Simulation summary

| Formula | Symmetry | Theory | Result |
|---|---|---|---|
| SnTaSr2O6 | #123 | AM05 | unit cell volume 143.9 Å³; number of atoms in the cell 10 |
| SnCdP2 | #160 | PET-OMAD-S (machine-learned potential) | unit cell volume (hexagonal axes, 12 atoms) 302.8 Å³ |
| PtHfSe2Te2 | #6 | PBE+D3(BJ) | unit cell volume (Z = 1) 146.4 Å³; volume per atom 24.40 Å³ |
| AlGa2P3 | #119 | r2SCAN meta-GGA | unit cell volume 243.9 Å³; number of formula units Z 2 |
| AlCuNb2 | #47 | rev-vdW-DF2 | unit cell volume 63.84 Å³; number of atoms in the cell 4 |
| Cs3H3S2 | #123 | r2SCAN+rVV10 | unit cell volume 211.5 Å³; number of atoms in the cell 8 |
| PbHg4Se2Te3 | #160 | WC | unit cell volume (hexagonal axes) 1058 Å³; number of atoms in the cell 30 |
| monoclinic InSe | C2/m | PBEsol+D3(BJ) | unit cell volume (8 atoms) 189.9 Å³ |
| Ga2InScO6 | #146 | DFT (PBEsol) | unit cell volume (hexagonal axes) 327.7 Å³; number of atoms in the cell 30; volume per atom 10.92 Å³ |
| SnSi2C3 | #36 | SevenNet-l3i5 (machine-learned potential) | unit cell volume 290.7 Å³; number of atoms in the cell 24; volume per atom 12.11 Å³ |
| RhCoAl2 | P4/mmm | DFT (PBE) | unit cell volume 50.38 Å³; number of formula units Z 1 |
| SnSc2MgN4 | #121 | DFT-LDA | unit cell volume 223.1 Å³; number of atoms in the cell 16 |
| ScGaAl2O6 | R3 | MACE-MPA-0+D3(BJ) (machine-learned potential) | unit cell volume (hexagonal axes) 288.3 Å³; number of atoms in the cell 30; volume per atom 9.610 Å³ |
| IrRhMo2 | #47 | PET-MAD-S 1.6 (machine-learned potential) | unit cell volume (Z = 1) 58.72 Å³; volume per atom 14.68 Å³ |
| GaFe5Hf2B2 | #55 | r2SCAN meta-GGA | unit cell volume (Z = 2) 236.2 Å³ |
| Bi2K3 | #15 | r2SCAN+rVV10 | unit cell volume (20 atoms) 808.6 Å³ |